DFT results

Compound, Symmetry, System, Theory, Remark, Result
HfSb, "P2_13, no. 198", O interstitial (O_i), r2SCAN meta-GGA, -, binding energy Eb of one inserted O atom 2.85 eV; ΔV_rel(O_i) 11.7 Å3; net cell magnetic moment change ΔM for one added O atom 0.00 μB
MgZnRh2N2, P4/mmm, -, SG4, -, DOS near EF (about ±0.2 eV) 0.639 states/eV per atom
MnFe6Co2, C2/m, -, r2SCAN meta-GGA, -, mean Bader charge on manganese atoms 0.32 e; mean Bader charge on iron atoms 0.04 e; mean Bader charge on cobalt atoms -0.28 e
"amorphous Si–N–O–H (68 at.% Si, 8 at.% N, 10 at.% O and 14 at.% H, ρ = 2.371 g/cm³)", -, -, r2SCAN+rVV10, a learned potential made the glass, minimum thermal conductivity at room temperature (Cahill-Pohl model) 1.1 W/m-K; high-temperature minimum thermal conductivity (Cahill model) 1.4 W/m-K; vL 7.25 km s⁻¹; transverse elastic wave velocity 4.12 km s⁻¹
amorphous Zn54Ge30Sn16 oxide, -, -, r2SCAN+rVV10, a learned potential made the glass, isochoric specific heat capacity from harmonic phonons at 100 K 0.210 J/(g K); isochoric specific heat capacity from harmonic phonons at 150 K 0.303 J/(g K); isochoric specific heat capacity from harmonic phonons at 200 K 0.374 J/(g K); isochoric specific heat capacity from harmonic phonons at 250 K 0.427 J/(g K); isochoric specific heat capacity from harmonic phonons at room temperature 0.467 J/(g K); isochoric specific heat capacity from harmonic phonons at 400 K 0.519 J/(g K)
BaLa5Ga3, "Pnma, no. 62", -, r2SCAN meta-GGA, -, calculated Eg 0.0 eV
Rb2TaCl4F2, "C2/m, no. 12", -, r2SCAN+rVV10, -, magnitude of e²qQ/h at the Ta site 1219 MHz; highest Ta NQR frequency 261 MHz; principal EFG component Vzz at the F site 2.03 ×10²¹ V/m²; asymmetry parameter of the electric field gradient at F 0.22
LaYNi2P2(10-10) surface, "P-3m1, no. 164", Ni (out of NiP) termination above P (out of NiP) and LaY, r2SCAN meta-GGA, -, vacuum work function 3.5 eV
ordered Mg0.2Hg0.8Se, "I-4m2, no. 119", electrons in the conduction band, HSE06 with spin–orbit coupling, -, thermoelectric power (TEP) at 600 K with doping of 1e+18 per cubic centimetre -206 uV/K; thermoelectric power (TEP) at 600 K with doping of 1e+19 per cubic centimetre -87 uV/K
ordered Ba2As0.5P0.5, "P4/mmm, no. 123", -, r2SCAN+rVV10, -, elastic stiffness constant C11 45.5 GPa; elastic stiffness constant C12 30.0 GPa; elastic stiffness constant C13 15.8 GPa; elastic stiffness constant C33 60.4 GPa; elastic stiffness constant C44 7.6 GPa; elastic stiffness constant C66 21.4 GPa
ordered MgCuAs0.5P0.5, "Imma, no. 74", -, rMS-RPBEl, -, "E_mix (ref. MgCuAs and MgCuP, both P4/nmm) 6.151 meV per atom"
(H3O)HgF3, "R-3, no. 148", -, r2SCAN+rVV10, -, calculated Eg 2.9 eV
NiPTe, Pbcn, -, r2SCAN+rVV10, -, formation energy -0.2 eV atom⁻¹
Sr2Pt2Cu, Immm, -, r2SCAN meta-GGA, -, mean Bader charge on strontium atoms 1.34 e; mean Bader charge on platinum atoms -1.25 e; mean Bader charge on copper atoms -0.18 e
K2LiVO4, "P2_1/c, no. 14", temperature: 300, Boltzmann equation in r2SCAN, -, "r2SCAN direction-averaged lattice thermal conductivity κL at room temperature 0.78 W/m-K; smallest eigenvalue of the κL tensor at room temperature (r2SCAN-BTE) 0.61 W/m-K; κL,max/κL,min at room temperature (r2SCAN, BTE) 1.42; r2SCAN BTE mode-averaged phonon linewidth normalized by frequency at room temperature 7.60 %; relative coherence contribution to the lattice thermal conductivity at room temperature (BTE, r2SCAN) 53.00 %"
Er10Ru10C19, Cm, -, r2SCAN meta-GGA, -, formation energy -0.4 eV atom⁻¹